formula, symmetry, system, functional, ΔE for the lowest-energy site swap of two unlike atoms [eV]
GeTi, "Pnma, no. 62", elements: metals, r2SCAN, 4.43
Al2PSb, "P-4m2, no. 115", -, r2SCAN, 3.40
Sr2SnTe4, Ama2, elements: metals, r²SCAN+rVV10, 1.87
ruthenium sesquisilicide, "Pca21, no. 29", -, r2SCAN, 3.74
SrAg2In2, Pnma, -, r2SCAN, 0.14
lyonsite-type Li2Mo3Ni2O12, -, elements: metals, r²SCAN+U, -0.10